First-principles data

Crystal  Symmetry  Functional  Conventional cell volume [Å³]  Number of formula units Z
RbKCu2H4  F-43m  hybrid DFT (HSE06)  466.1  4